DFT results

formula  symmetry  system  experimental value  theory  remark  result
Ga$_{4}$Au$_{5}$Sr$_{2}$  Fmmm  -  -  r²SCAN  -  unscreened Drude plasma energy 4.43 eV; minimum unscreened plasma energy over polarizations 3.51 eV; lowest bulk plasmon energy 12.02 eV; quasi-static Q$_{LSPR}$ (−ε$_{1}$/ε$_{2}$) at 633 nm 0.79; solar energy absorption of an opaque layer 32 %; luminous transmittance T$_{lum}$ for a 10 nm thin film 33 %
Co$_{2}$SiP  P2$_{1}$/c  -  -  r²SCAN  -  Si-site V$_{zz}$ 2.91 ×10²¹ V/m²; EFG asymmetry parameter η at the Si site 0.95; P-site V$_{zz}$ -4.44 ×10²¹ V/m²; EFG asymmetry parameter η at the P site 0.17
MoTa$_{3}$  P4/nmm  -  -  r²SCAN  -  DOS(E$_{F}$) (with SOC) 1.08 per eV per atom
double perovskite OsInCa$_{2}$O$_{6}$  -  temp. 600 K  -  r²SCAN  -  median mean free path of heat-carrying phonons 16 nm; median group speed of heat-conducting phonon modes 3.1 km/s; thermal-conductivity-weighted median phonon lifetime 4.2 ps
AuPt$_{5}$La$_{6}$  C2/m  -  -  r²SCAN  -  formation energy per atom -1.19 eV atom⁻¹
MgSr$_{2}$P$_{2}$  Cmc2$_{1}$  -  -  rev-vdW-DF2  -  electron band mass 0.19 m_0
RhNb$_{2}$Ti$_{3}$  Cmmm  -  -  r²SCAN  -  ρλ figure of merit along the worst transport axis 11.1 ×10⁻¹⁶ Ω m²
film of I4$_{1}$md NbAs(101) on I-4 BPO$_{4}$(100)  -  -  -  r²SCAN+rVV10  this method failed a lab check: work of separation  work of separation per unit area 0.380 J m-2
CdMgSe$_{2}$  P-4m2  $\mathrm{Cd_{Se}}$  -  r²SCAN+rVV10 with HSE06 band edges  further charges may be stable  ZPL (h⁺ capture at q = +1) 1.63 eV; structural relaxation energy after a defect of charge +1 captures a hole 0.51 eV; mean phonon energy ħω for hole capture at q = +1 16 meV; classical activation barrier to radiationless hole capture at a centre of charge +1 0.62 eV; PL band maximum ħω_max for radiative capture of a VBM hole in charge state +1 1.12 eV; FWHM at 300 K of the luminescence from hole capture by a centre of charge +1 0.39 eV
Cd$_{3}$SbBr$_{3}$  Pm  -  -  PBEsol+D3(BJ)  -  electron band mass 0.14 m_0
Zn$_{2}$Dy(101) slab  Imma  top layer Dy, then Dy and, on the other side, top layer 2 Zn, then 2 Zn  -  r²SCAN  -  mean surface excess energy per unit area 1.48 J m-2; mean direction-averaged surface stress (tensile positive) 0.2 N/m
Ni$_{5}$Sc$_{9}$Ge$_{8}$  Immm  -  -  r²SCAN  -  cell volume per atom 16.9 Å3/atom
SiBr4  I-43m  at 2 GPa  -  HSE06+D3  -  calculated lowest direct bandgap 5.177 eV; hole conductivity effective mass (directional harmonic mean) 1.121 m_0
EuHg  R-3m  -  -  mBEEF  -  density of states within about 0.4 eV of the Fermi energy 1.999 states/eV per atom; spin polarization around the Fermi energy 68.04 %; max. atomic spin moment m$_{s}$ 6.851 Bohr magnetons
Sn$_{6}$Mn$_{6}$Hf  P6/mmm  -  -  r²SCAN  -  orbital-resolved DOS at E$_{F}$ for Hf 5d (eV⁻¹ per Hf atom) 0.70; orbital-resolved DOS at E$_{F}$ for Mn 3d (eV⁻¹ per Mn atom) 1.11; orbital-resolved DOS at E$_{F}$ for Sn 5s (eV⁻¹ per Sn atom) 0.048; orbital-resolved DOS at E$_{F}$ for Sn 5p (eV⁻¹ per Sn atom) 0.26
YMoC2  Pnma  -  -  r²SCAN, from the optical spectrum  -  ω$_{p}$,intra 3.22 eV
Sn$_{2}$Cr$_{7}$Ga$_{2}$Zn$_{2}$Ba$_{2}$O$_{22}$  P-3m1  -  -  r²SCAN+U  -  orbital-resolved DOS at E$_{F}$ for Sn 5p (eV⁻¹ per Sn atom) 0.013; orbital-resolved DOS at E$_{F}$ for O 2p (eV⁻¹ per O atom) 0.16
Ga$_{6}$La$_{12}$C  R-3  -  -  r²SCAN  -  Ga-site V$_{zz}$ 5.39 ×10²¹ V/m²; EFG asymmetry parameter η at the Ga site 0.92; absolute value of the nuclear quadrupole coupling constant of gallium 22.3 MHz; frequency of the uppermost Ga NQR line 12.6 MHz; C-site V$_{zz}$ 0.06 ×10²¹ V/m²; EFG asymmetry parameter η at the C site 0.00
SnK$_{2}$TeO$_{6}$  R3  -  -  r²SCAN  -  first-neighbor distance r(Te–O) 1.94 Å; first-neighbor distance r(Sn–O) 2.07 Å; first-neighbor distance r(K–O) 2.59 Å
a-ZrO$_{2}$–crystalline Ru$_{3}$Pt interface, with 7 O/nm² at the interface  -  -  -  r²SCAN with HSE06 band edges  a learned potential made the glass; doubtful  Φ$_{Bp}$ 2.183 eV
TcAgRbCl$_{6}$  P-31c  -  -  r²SCAN+rVV10  -  Tc-site V$_{zz}$ -0.156 ×10²¹ V/m²; EFG asymmetry parameter η at the Tc site 0.05; absolute value of the nuclear quadrupole coupling constant of technetium 0.487 MHz; frequency of the uppermost Tc NQR line 0.081 MHz; Cl-site V$_{zz}$ 14.4 ×10²¹ V/m²; EFG asymmetry parameter η at the Cl site 0.31
Cs4AuCuAs2  C2/m  -  -  GGA-PBEsol  doubtful  mean clamped-ion dielectric constant 7.566; directionally averaged long-wavelength refractive index 2.751
ZnYB$_{5}$O$_{10}$  P2$_{1}$/c  -  -  r²SCAN + SOC  -  spin-splitting energy ΔE (VB) 0.00 meV; spin-splitting parameter α of the valence band 0.00 eV Å; energy separation of the spin-split conduction bands 0.00 meV; linear spin-splitting coefficient of the conduction band 0.00 eV Å
CoIr$_{2}$Ta  Ama2  -  -  SevenNet-0 (machine-learned potential)  -  lowest optical phonon frequency at Γ (imaginary shown as negative) 54.11 cm⁻¹
In$_{3}$Nb$_{2}$Ti$_{4}$  C2/m  -  -  r²SCAN  -  mean net atomic charge of Ti from Bader analysis 0.68 e; mean net atomic charge of Nb from Bader analysis 0.07 e; mean net atomic charge of In from Bader analysis -0.96 e
ScHoS$_{3}$  Pnma  temp. 300 K  -  r²SCAN  -  cubic anharmonic force as a percentage of the harmonic force at classical thermal displacements 16; % of heat-carrying phonon scattering from 4ph processes 17; wave-like tunneling share of κ$_{L}$ in percent 15
BaCrF5  P212121  -  -  r²SCAN+U  -  cell volume per atom 14.0 Å3/atom
PbSi$_{2}$Ge$_{3}$  P3m1  -  -  LDA  -  lowest optical phonon frequency at Γ (imaginary shown as negative) 27.35 cm⁻¹
Ti2SrBaN4  P4mm  -  -  r²SCAN + SOC  The undoped crystal's own electrons and holes change the coefficient by 10 μV/K or more up to 10¹⁸ per cm³ at 900 K, and the second set's often at heavier doping and lower temperature too. Those values hang on the gap, and on giving electrons and holes the same relaxation time. r2SCAN usually makes a gap too narrow. HSE06 gives these bands a gap of 1.83 eV  thermopower S (undoped, a direction, 600 K) -494 uV/K; thermopower S (undoped, a direction, 900 K) -283 uV/K; intrinsic Seebeck coefficient along the c axis at 600 K 1170 uV/K; intrinsic Seebeck coefficient along the c axis at 900 K 850 uV/K
Cs2USb2S6  C2/m  -  -  r²SCAN+rVV10  -  energy above the ground-state hull 138 meV/atom; energy of cohesion 3.88 eV atom⁻¹; crystallographic density D$_{x}$ 4.24 g cm⁻³; ΔE$_{f}$ with SOC -1.016 eV atom⁻¹
Ni$_{4}$Fe  I4/m  -  Fe0.2Ni0.8 (alloy, fcc, Fm-3m): density 8.65 g/cm³ (298 K)  r²SCAN  -  crystallographic density D$_{x}$ 8.95 g cm⁻³; E$_{hull}$ (compound itself excluded from the hull) 44 meV/atom; energy of cohesion 4.72 eV atom⁻¹; density of states at the Fermi energy 1.01 per eV per atom
Fm-3m BaS(100)/Fm-3m MgO(100) heterojunction  -  -  -  r²SCAN+rVV10 with HSE06 band edges  -  E$_{v}$(BaS) - E$_{v}$(MgO) 1.31 eV; E$_{c}$(BaS) - E$_{c}$(MgO) -2.32 eV